1. ScRh3(100)/cubic ZnS(100) stack, coincidence cell 2: r²SCAN+rVV10 with HSE06 band edges (remark: this method failed a lab check: a barrier's change between two metals on one substrate) electron barrier 1.80 eV, hole barrier 1.61 eV
2. Si(110)/HgCdTe2(100) [zincblende (110)] stack: r²SCAN+rVV10 with HSE06 band edges valence offset (film less substrate) 0.33 eV, conduction offset (film less substrate) 1.01 eV
3. orthorhombic PtRh2 (space group Pnma): r²SCAN states at Fermi level with spin-orbit coupling 1.48 per eV per atom, cohesive energy with spin-orbit coupling 5.25 eV/atom
4. tetragonal ordered AlSb0.5As0.5 (space group P-4m2), arsenic antisite on the antimony site, in the growth that favours it most: r²SCAN+rVV10 with HSE06 band edges (remark: Its formation energy is below zero at every Fermi level, so either the crystal takes up this defect in bulk, or a competing phase that would limit it isn't listed) formation energy with Fermi level at valence band top (charge 0) -0.12 eV
5. α-germanium(II) telluride, +3% uniaxial strain along [11-20], other dimensions held: TPSSh calculated smallest direct gap 1.170 eV
6. tetragonal CdAu5Li2 (space group I4/mmm): r²SCAN permittivity at 633 nm (ε1) -14, permittivity at 633 nm (ε2) 5.7
7. orthorhombic PtK2As2 (space group Cmcm), on the lattice of K2PtP2: r²SCAN calculated smallest direct gap 0.394 eV
8. tetragonal In3IrLa4 (space group P4/mmm): r²SCAN net magnetic moment 0.02 μB per atom